Computed values

With r²SCAN, we obtain for K2Na3OsO6 in C2/m an AFM ordering temperature (TN) of 25 K, a mean-field transition temperature TMF of 35 K, a Curie–Weiss θ of -1.9 K, a magnon band width of 27 meV, a maximum magnon velocity v_max of 9.9 km s⁻¹ and a lowest spin-wave speed c_min of 3.4 km s⁻¹.

With r2SCAN+rVV10, we obtain for orthorhombic MnAuSe2 in Ibam, no. 72 a computed band gap of 0.00 eV.